DFT results

- Cl2 O1 V1 (space group C2/m), with the lattice vectors of NbOCl₂: HSE06 net magnetic moment μ 0.25 μ_B/atom
- Al2 As3 Na2 (space group P2₁/c): HSE06 calculated energy band gap 1.83 eV
- Cd1 Mg1 Te4 Zn2 (space group P4̄2m): PBEsol conduction-band effective mass 0.10 m_0
- B20 PtGa: r2SCAN reflectance (λ = 450 nm) 51 %, reflectance (λ = 550 nm) 54 %, reflectance (λ = 633 nm) 46 %, reflectance (λ = 650 nm) 47 %
- Lu1 N4 O2 Ta2 Y1 (space group Fmm2), with the lattice vectors of LaLuTa₂N₄O₂: PBEsol reciprocal of the direction-averaged inverse hole effective mass 0.320 m_0, median optical transition energy 4.332 eV
- La2 Se5 Zr1 (space group Pnma): r2SCAN and r2SCAN+rVV10 highest longitudinal-optic (LO) polar mode frequency 249 cm-1
- CaFeF4 (space group I4/mcm): r2SCAN+U conduction-band effective mass 9.40 m_0
- Al1 Ge3 Ru4 (space group P4/mmm): r2SCAN mean Bader effective charge QB of Ru -0.80 e, mean Bader effective charge QB of Al 2.05 e, mean Bader effective charge QB of Ge 0.39 e
- Zr3MoAu2 (space group P4/mmm): HSE06 density of states within about 0.2 eV of the Fermi energy 0.815 states/eV per atom
- Ag2SnTe3 (space group Imm2): r2SCAN+rVV10 mean atomic volume 32.9 Å³/atom
- Bi1 Te1 Th1 (space group P4/nmm): r2SCAN+rVV10 plasma frequency 4.32 eV, r.m.s. Fermi speed 7.12 ×10⁵ m/s, ρ·λ 21.0 ×10⁻¹⁶ Ω m², lowest Drude plasma frequency 1.28 eV, largest principal plasma frequency 5.22 eV, ρ0λ along the best axis 15.0 ×10⁻¹⁶ Ω m²
- Al5 Ba5 Sn1 (space group P6̄m2): r2SCAN barium 5p occupation number per atom 6.0, Ba 5p-band center vs. EF (occupied states) -14.06 eV, aluminum 3p occupation number per atom 2.6, Al 3p-band center vs. EF (occupied states) -2.14 eV, tin 5s occupation number per atom 1.7, Sn 5s-band center vs. EF (occupied states) -6.25 eV
- O9 W2 Y2 (space group P1̄): HSE06 calculated energy band gap 4.48 eV
- Sc4PtGe3 (space group Pmm2): r2SCAN rigidity modulus 50 GPa, modulus of elasticity 129 GPa
- Cd7 Mg1 O8 (space group P3m1), electron self-trapping: r2SCAN (remark: no self-trapped carrier was found) trapping energy 0.00 eV
- Hg3 S2 Se1 (space group Pnma): r2SCAN+rVV10 net magnetic moment μ 0.00 μ_B/atom